Simulation summary

Ga2Cu2Pt (R3m) was studied in PET-OMat-S (machine-learned potential), where its unit cell volume (hexagonal axes, 15 atoms) equals 216.4 Å³.
Within MACE-MPA-0 (machine-learned potential), Ni6Fe5Ge (C2/m) is found to have a cell volume (Z = 2) of 276.5 Å³.
Within GFN1-xTB (tight binding), B1 PbSe is found to have a volume of the conventional unit cell of 208.3 Å³, a number of atoms in the cell of 8 and a volume per atom of 26.04 Å³.
Within SevenNet-0 (machine-learned potential), CuCaOS (P4/nmm) is found to have a cell volume V of 152.8 Å³ and a number of atoms in the cell of 8.
Cu3Au-type Ag3Au was studied in PBEsol, where its unit cell volume (Z = 1) equals 66.73 Å³.
Within r²SCAN, Sn3SeS2 (P3_1) is found to have a conventional cell volume (18 atoms) of 475.7 Å³.
Ba3O2Se (P-3m1) was studied in PBEsol, where its unit cell volume (Z = 1) equals 148.1 Å³ and its volume per atom equals 24.69 Å³.
Pd2PtAl (P4/mmm) was studied in PBEsol, where its unit cell volume equals 57.10 Å³ and its number of atoms in the cell equals 4.
Fe4Co3 (I4/mmm) was studied in EAM (force field), where its unit cell volume equals 159.8 Å³ and its number of atoms in the cell equals 14.
Within r²SCAN, Al3Co2Mn5V2 (I-4m2) is found to have a unit cell volume (Z = 2) of 304.6 Å³.
Ni4MgS6 (R-3) was studied in PET-OMat-S (machine-learned potential), where its conventional cell volume (hexagonal axes, Z = 3) equals 488.7 Å³ and its volume per atom equals 14.81 Å³.
Within r²SCAN, Pt5MnP (P4/mmm) is found to have a unit cell volume (Z = 1) of 106.0 Å³ and a volume per atom of 15.14 Å³.
Ag was studied in WC, where its volume of the unit cell (4 atoms) equals 67.41 Å³.
Within r²SCAN, Pt3SrO6 (Immm) is found to have a cell volume V (Z = 4) of 471.6 Å³ and a volume per atom of 11.79 Å³.
Na6PoO6 (R-3) was studied in r²SCAN, where its cell volume V (hexagonal axes) equals 531.2 Å³ and its number of atoms in the cell equals 39.
Within r²SCAN, MgNi4As2 (P42/mnm) is found to have a unit cell volume (14 atoms) of 186.1 Å³.
Within r²SCAN, BeMn3Nb2 (P6_3/mmc) is found to have a conventional cell volume (Z = 2) of 163.4 Å³.
Within PBEsol, CuCo2Ti3 (P4/mmm) is found to have a cell volume (6 atoms) of 78.35 Å³.
Within r²SCAN, Sn2PbMgTe4 (P2/m) is found to have a unit cell volume of 253.4 Å³ and a number of atoms in the cell of 8.
Ti5Cu3 (Im-3m) was studied in PBEsol, where its volume of the conventional unit cell equals 230.6 Å³ and its number of atoms in the cell equals 16.
Ba2HgZnO4 (P4/mmm) was studied in PBE+D3, where its unit cell volume (8 atoms) equals 151.2 Å³.
Pt2HfY (P4/mmm) was studied in SOGGA, where its cell volume V (Z = 1) equals 76.57 Å³ and its volume per atom equals 19.14 Å³.
Ni3PtGe4 (Pm) was studied in MACE-MPA-0 (machine-learned potential), where its cell volume V (Z = 1) equals 116.6 Å³.
Within r²SCAN, BiMgIO6 (P312) is found to have a cell volume V (9 atoms) of 116.7 Å³ and a volume per atom of 12.97 Å³.
Within LDA, InAg2F5 (Immm) is found to have a volume of the conventional unit cell (Z = 2) of 222.3 Å³.
SnPtRh2 (P4/mmm) was studied in r²SCAN, where its unit-cell volume equals 61.86 Å³ and its number of atoms in the cell equals 4.
In4NPAs2 (Amm2) was studied in GFN1-xTB (tight binding), where its cell volume V (16 atoms) equals 391.5 Å³ and its volume per atom equals 24.47 Å³.
InCuSi2P4 (I-4) was studied in r²SCAN, where its unit cell volume (16 atoms) equals 312.3 Å³.
Within r²SCAN, Pb3PdNi2Lu3 (P-62m) is found to have a unit cell volume of 185.6 Å³ and a number of formula units Z of 1.
Within r²SCAN+rVV10, KGaSb3As (Pnma) is found to have a volume of the conventional unit cell of 722.4 Å³, a number of atoms in the cell of 24 and a volume per atom of 30.10 Å³.
Within PBE, FeCrB8 (C2/m) is found to have a unit cell volume of 147.4 Å³ and a number of atoms in the cell of 20.
Within r²SCAN, BeK4As2 (R-3m) is found to have a cell volume (hexagonal axes) of 721.1 Å³, a number of formula units Z of 3 and a volume per atom of 34.34 Å³.